PET-OMat-S (machine-learned potential) predicts that RuFeP₂ [P2₁/m, No. 11] (-0.5% isotropic strain within the (001) plane) has an average volume per atom of 12.4 Å^3/atom.